First-principles data

formula	symmetry	case	measured	theory	result
PbSrSe₂	P4/mmm	-	-	vdW-DF-C09	computed band gap E_g 0.91 eV
SrCoGa4	Pmma	(100) surface, ending in half a plane of Ga over Ga and SrCoGa	-	r2SCAN meta-GGA	mean of the two principal surface stresses (tension positive) -0.5 N/m
Zn₃AgCu	Pnma	-	-	r2SCAN meta-GGA	absorption cross section per particle volume (C_abs/V) for a small sphere immersed in water, 400 to 700 nm 13 μm²/μm³; absorption cross section per particle volume (C_abs/V) for a small sphere immersed in water, 700 to 1350 nm 3.0 μm²/μm³
SnScKF₆	P3	119Sn Mössbauer spectrum	-	r2SCAN meta-GGA	tin isomer shift referenced to SnO₂ or CaSnO₃ 4.03 mm/s; electric quadrupole splitting at the tin nucleus 1.07 mm/s; tin electric field gradient (V_zz) -12.9 ×10²¹ V/m²; Sn-site field-gradient asymmetry parameter 0.00
SnAgZn₂Pd₄	P4/mmm	cell parameters taken from Pd₄Zn₂InSn	-	HSE06 hybrid DFT	D(E) averaged from about 0.2 eV below to about 0.2 eV above E_F 0.310 states/eV per atom
RhMgAgCl₆	P3̄1c	-	-	r2SCAN meta-GGA	electron mass m* in the basal (ab) plane 3.7 m₀; electron effective mass along c 1.6 m₀
ZnNb₅	Cmmm	-	-	r2SCAN meta-GGA	computed band gap E_g 0.00 eV
IrMg₂Ge(0001) slab	P6₃/mmc	-	-	r2SCAN meta-GGA	r²SCAN adsorption energy of H -0.317 eV
Li3Pa3VSe8	R-3m	-	-	r2SCAN meta-GGA	atomic volume 24.4 Å³/atom
Sn₈TlLi₆Br₂₄	C2	-	-	HSEsol	computed band gap E_g 1.52 eV
PtPr	Pnma	-	PtPr (Cmcm): formation enthalpy -206.9 kJ/mol (298 K, high temperature calorimetry)	DFT (PBE)	heat of formation -1.09 eV/atom
CuPt₄Mn	P2₁/m	-	-	r2SCAN meta-GGA	N(E_F) 0.62 per eV per atom
TlSbP₂S₆	P2₁	-	-	r2SCAN meta-GGA	Kurtz–Perry effective second-harmonic generation coefficient d_KP 21.1 pm/V; largest nonlinear optical coefficient d with fundamental and second harmonic polarised in the same direction 44.9 pm/V; Miller coefficient 0.119 pm/V
Np₂MnCl₈	C2/m	-	-	r2SCAN+U+rVV10	E above hull 48 meV per atom; crystal density 4.80 g cm⁻³; formation energy with SOC -2.134 eV/atom
NiGeO₃	R3̄	-	-	r2SCAN+U	rigidity modulus 106 GPa; E 273 GPa; Poisson's ratio 0.29; crystal density 6.18 g cm⁻³; bulk modulus 214 GPa; universal anisotropy index A^U 0.23
In₃Pt₂TiY₂	Amm2	-	-	r2SCAN meta-GGA	worst-axis ρ_0λ 33.0 ×10⁻¹⁶ Ω m²